Simulation summary

## C14H16AuS6 [P-1]
r2SCAN+rVV10 results
formation enthalpy: 0.0 eV atom⁻¹

## B1 aluminum nitride, -0.5% biaxial strain parallel to (001)
DFT-PBEsol results
strain energy per atom: 0.676 meV per atom
mean in-plane stress (negative in compression): -2.558 GPa

## ScMg<sub>2</sub>Ni [Cmcm]
DFT-r2SCAN results
CIELAB lightness: 82
a* coordinate in CIELAB color space: -4
CIE 1976 b* coordinate: 2
CIELAB chroma C*: 5

## AgGeO(AsO<sub>4</sub>) [C2/c], for T = 300 K
DFT-r2SCAN results
third- to second-order force ratio F<sub>3</sub>/F<sub>2</sub> in percent at classical thermal displacements: 15
four-phonon percentage of the total scattering rate of heat-carrying phonons: 9
tunnelling contribution as a percentage of thermal conductivity: 14

## KLaS2 [R-3m], K vacancy, in the growth that favours it most
r2SCAN+rVV10 with HSE06 band edges results
remark: further charges may be stable
charge-state +3 formation energy (E<sub>F</sub> at the VB maximum): 0.54 eV
charge-state +1 formation energy (E<sub>F</sub> at the VB maximum): 1.52 eV
charge-state 0 formation energy (E<sub>F</sub> at the VB maximum): 2.02 eV
charge-state -1 formation energy (E<sub>F</sub> at the VB maximum): 2.59 eV

## 2D heterostructure MoTeSe/HfNCl
HSE06 with r2SCAN's spin-orbit shift results
theoretical energy gap of HfNCl: 3.37 eV
theoretical energy gap of MoTeSe: 1.59 eV

## rubidium triborate [P2<sub>1</sub>2<sub>1</sub>2<sub>1</sub>]
DFT-r2SCAN results
electron effective mass along the a axis: 0.51 m0
m<sub>e</sub>*[001]: 0.64 m0
effective mass of electrons along the crystallographic b axis: 0.67 m0

## Fe<sub>3</sub>Ni<sub>4</sub>Pt<sub>4</sub> [Immm]
DFT-r2SCAN results
size of the spin moment per iron atom with spin-orbit interaction included: 3.26 μB
size of the spin moment per nickel atom with spin-orbit interaction included: 0.85 μB
size of the spin moment per platinum atom with spin-orbit interaction included: 0.36 μB
total spin mag. moment incl. SO coupling: 13.97 μB per formula unit

## Sr<sub>5</sub>Si<sub>2</sub>N<sub>6</sub> [C2/c]
DFT-HSE06 results
magnetization M: 0.0 μB per atom

## cubic RbNiF3 [Pm-3m], at 300 K
r2SCAN+U results
frequency below which phonons contribute 50% of κ<sub>L</sub> in 100 nm grains: 96 cm⁻¹
frequency below which phonons contribute 90% of κ<sub>L</sub> in 100 nm grains: 245 cm⁻¹

## antifluorite Li<sub>2</sub>O(111) with a cubic Rb<sub>2</sub>S(111) overlayer
r2SCAN+rVV10 results
W<sub>sep</sub>: 0.29 J m⁻²
shortest interatomic distance across the interface: 2.56 angstrom
potential step due to the interface dipole: -0.79 eV

## amorphous SiAlON (32.7 at.% Si, 4.9 at.% Al, 41.8 at.% O and 20.6 at.% N)
a learned potential results
ρ: 2.612 g/cm^3
atomic density (N): 78.335 atoms/nm³
mean coordination number (CN) of cations: 4.005

## Sr<sub>4</sub>BiBr<sub>5</sub> [C2/m], neutral bromine vacancy (site 2 of 3), 30-atom supercell, referenced to the pure elements
AM05 results
remark: doubtful: it includes the strain energy of another functional's geometry
E<sub>form</sub>: 5.1 eV

## KBiP4O12 [P21/c]
r2SCAN shifted to the HSE06 gap + SOC results
static refractive index n(0): 1.69
electronic dielectric constant: 2.87
refractive index n (λ = 589 nm): 1.72
long-wavelength birefringence: 0.018
refractive-index anisotropy at 589 nm: 0.020
Abbe value: 44

## CoMnP<sub>2</sub>O<sub>7</sub> [P1], for T = 300 K
r2SCAN+U results
frequency below which phonons contribute 50% of κ<sub>L</sub> in 100 nm grains: 127 cm⁻¹
frequency below which phonons contribute 90% of κ<sub>L</sub> in 100 nm grains: 401 cm⁻¹

## YAg<sub>2</sub>Al<sub>5</sub> [Immm]
DFT-r2SCAN results
σ<sub>abs</sub>/V for a small spherical nanoparticle in water at λ = 400–700 nm: 9.3 μm²/μm³
σ<sub>abs</sub>/V for a small spherical nanoparticle in water at λ = 700–1350 nm: 3.6 μm²/μm³